Q: What does DFT (r2SCAN) give for Pb5HgSeTe5 (space group P3m1)?
A: The enthalpy of formation is -0.4 eV/atom.